DFT results

At the r²SCAN+rVV10 level, germanium ditelluride (Ibam, No. 72) shows an electrons per atom (filled shells, Ge 4s) of 1.4, a band centre from the Fermi level (filled shells, Ge 4s) of -9.08 eV, an electrons per atom (filled shells, Ge 4p) of 2.4, an electrons per atom (filled shells, Te 5s) of 1.8, a band centre from the Fermi level (filled shells, Te 5s) of -10.57 eV and an electrons per atom (filled shells, Te 5p) of 4.2. At the r2SCAN level, As_Si at the C54-TiSi$_{2}$(010)/Si(001) interface (1.35×10¹⁴ atoms/cm²) (remark: an idealized interface; this method failed its lab check) shows an electron barrier of 0.27 eV and a hole barrier of 0.51 eV. According to HSE06, potassium barium indium hydride (KBaInH$_{6}$) (F$\bar{4}$3m, No. 216) has a theoretical least direct gap of 3.22 eV and a density of 3.62 g/cm³. According to rigid-ion Morse (force field), the (010) surface of ZrGeO4 (P21/c) (7.0 Å film) has a surface energy of 2.21 J/m². At the r²SCAN+U level, O$_{6}$Si$_{2}$SrV (C2/c, No. 15) (calculated at 300 K) shows a median free path (heat carriers) of 24 nm, a median speed (heat carriers) of 3.3 km/s and a median lifetime (heat carriers) of 7.1 ps. According to PBEsol+DMFT, the (001) face of iron aluminum silicide (Fe$_{8}$Al$_{2}$Si) (C2/m, No. 12) (10.6 Å thick film) has a largest lasting moment of a d shell in the paramagnet of 2.282 μB and a largest instantaneous moment of a d shell of 2.573 μB. According to r²SCAN+D3(BJ), C$_{2}$N$_{2}$O$_{3}$ (Pnma, No. 62) has a bulk modulus of 10 GPa. At the r²SCAN+U level, ClCrGaO$_{4}$V (C2/m, No. 12) (remark: the magnetic order is undecided) shows a largest atomic moment of 2.40 μB, a magnetisation of 0.00 T and a lead of parallel spins over the best other order of -2 meV per magnetic atom. According to r²SCAN+rVV10 shifted to the HSE06 gap, AuCl$_{3}$H$_{2}$Rb$_{6}$ (C2/m, No. 12) has a refractive index at 589 nm (at 37° from a) of 1.70, a refractive index at 589 nm (at 50° from c) of 1.72 and a refractive index at 589 nm (along b) of 1.73. According to r²SCAN with HSE06 band edges, an Al$_{Zn}$ center in ordered ZnTe$_{0.5}$S$_{0.5}$ (Cm, No. 8) (site 2a: 0 0 0) has a transition level above valence band (+1/0) of 2.08 eV and a transition level below conduction band (+1/0) of 0.02 eV. According to HSE06, the Ca$_{2}$H$_{2}$O$_{5}$Si (001) surface (Pbca, No. 61) (Ca-terminated, with O beneath, from the bulk band edges) has a surface electron affinity of 0.35 eV. At the optB88-vdW level, niobium vanadium oxide (NbVO$_{4}$) (Cmcm, No. 63) shows a net magnetic moment of 0.33 μB per atom. At the r2SCAN level, Lu6As2PSb3 (C2/m) shows a density of states within about 0.4 eV of the Fermi level of 0.134 states/eV per atom, a shear modulus (Hill average) of 52.86 GPa, a Young's modulus (Hill average) of 129.0 GPa, a Poisson's ratio (Hill average) of 0.220, a longitudinal speed of sound in a polycrystal of 4.081 km/s and a transverse speed of sound in a polycrystal of 2.445 km/s. At the r²SCAN+rVV10 level, P-3m1 Pr2O3(0001) on Fd-3m Ge(111) shows a work of separation of 0.524 J/m², a shortest distance across of 1.90 Å and an interface dipole of -2.63 eV. At the HSE06 level, a F$_{O}$ center in ordered Mg$_{0.25}$Cd$_{0.75}$O (P$\bar{4}$3m, No. 215) shows a transition level above valence band (+1/0) of 1.80 eV and a transition level below conduction band (+1/0) of 0.03 eV. At the r²SCAN+U level, copper nickel iron fluoride (CuNiFeF$_{6}$) (P4$_{2}$nm, No. 102) shows a hole mass (in the ab plane) of 12 m_e and a hole mass (along c) of 8.2 m_e. At the r2SCAN level, the Y-Rh-Pt-In compound Y$_{3}$RhPt$_{2}$In$_{3}$ (P$\bar{6}$2m, No. 189) shows a wavelength (dip in reflectance) of 550 nm and a reflectance (dip in reflectance) of 42 %. According to PBEsol+SOC, the Ti-Cu-Pd compound Ti$_{2}$CuPd$_{5}$ (I4/mmm, No. 139) (under biaxial strain of -3.6% in the (001) plane) has a net magnetic moment of 0.14 μB per atom. According to r²SCAN+rVV10, the Co-Sn compound CoSn$_{4}$ (P4/nbm, No. 125) has a volume of 21.9 Å³ per atom. According to HSE06 with spin–orbit coupling, CuFS$_{2}$ (C222$_{1}$, No. 20) has a undoped conductivity over relaxation time (a, 300 K) of 36 ×10¹⁸ per Ω m s, a undoped conductivity over relaxation time (a, 600 K) of 38 ×10¹⁸ per Ω m s, a undoped conductivity over relaxation time (a, 900 K) of 40 ×10¹⁸ per Ω m s, a undoped conductivity over relaxation time (b, 300 K) of 86 ×10¹⁸ per Ω m s, a undoped conductivity over relaxation time (b, 600 K) of 88 ×10¹⁸ per Ω m s and a undoped conductivity over relaxation time (b, 900 K) of 90 ×10¹⁸ per Ω m s. According to r²SCAN+U, barium iron ruthenium oxide (Ba$_{2}$FeRuO$_{6}$) (Fm$\bar{3}$m, No. 225) (calculated at 300 K) has a lattice thermal conductivity of 5.8 W/(m K), an isotopically pure lattice thermal conductivity of 5.8 W/(m K), a lattice thermal conductivity in 100 nm grains of 4.3 W/(m K), a lattice thermal diffusivity of 2.2 mm²/s, an isochoric heat capacity of 2.65 MJ/(m³ K) and a heat capacity weighted anharmonic linewidth percent of frequency of 2.7. At the r²SCAN+U+rVV10 level, cesium chromium iodide (Cs$_{3}$Cr$_{2}$I$_{9}$) (R$\bar{3}$c, No. 167) shows a nearest neighbours (Cr–I) of 2.71 Å and a nearest neighbours (Cs–I) of 3.94 Å. At the r²SCAN shifted to the HSE06 gap level, sodium bismuth cadmium oxide (Na$_{3}$BiCd$_{2}$O$_{6}$) (C2/m, No. 12) shows a refractive index at long wavelengths of 1.97, an electronic permittivity of 3.87, a refractive index at 589 nm of 2.05, a birefringence at long wavelengths of 0.067, a birefringence at 589 nm of 0.074 and an onset of direct absorption at 1 per μm of 3.03 eV. At the r2SCAN level, the Sr-Mg-Pt compound SrMg$_{2}$Pt (Cmcm, No. 63) shows a rms displacement at 298 K (Sr, a) of 0.112 Å, a rms displacement at 298 K (Sr, b) of 0.103 Å, a rms displacement at 298 K (Sr, c) of 0.119 Å, a rms displacement at 298 K (Mg, a) of 0.105 Å, a rms displacement at 298 K (Mg, b) of 0.123 Å and a rms displacement at 298 K (Mg, c) of 0.103 Å. At the r2SCAN level, CrBON (Pmc21) shows a quadrupole coupling size (B) of 1.56 MHz, a highest NQR line (B) of 0.786 MHz, a field gradient Vzz (O) of -8.54 ×10²¹ V/m², a field gradient's asymmetry (O) of 0.69, a quadrupole coupling size (O) of 5.29 MHz and a highest NQR line (O) of 1.47 MHz. According to r²SCAN+U+rVV10, F$_{5}$H$_{8}$N$_{2}$Ti (Pnma, No. 62) has an energy above hull of 0.0 meV/atom and a density of 2.26 g/cm³. At the r2SCAN level, Mg on Hf's site next to interstitial Li in monoclinic HfO2 (P21/c) shows a binding energy (positive if they attract) (Mg_Hf(-2) + Li_i(+1) → Mg_Hf–Li_i(-1)) of 1.22 eV. At the r2SCAN level, lanthanum gallium nitride (LaGaN$_{2}$) (Pmmn, No. 59) shows a net magnetic moment of 0.00 μB per atom. According to r2SCAN, Sc5Pd4Sn (P4/mmm) has an absorption of a small sphere in water (400 to 700 nm) of 24 μm²/μm³ and an absorption of a small sphere in water (700 to 1350 nm) of 6.8 μm²/μm³. At the PBEsol level, Y2Pd4SnSi3 (Amm2) (on the lattice of Y2Mn4SnSi3) shows a density of states within about 0.2 eV of the Fermi level of 0.599 states/eV per atom. According to r2SCAN, the Y-Co-Al compound Y$_{3}$CoAl (C2/m, No. 12) has a volume of 24.8 Å³ per atom. According to r²SCAN+U, lithium iron vanadium oxide (Li$_{3}$FeV$_{4}$O$_{12}$) (P1, No. 1) has a net magnetic moment of 0.00 μB per atom.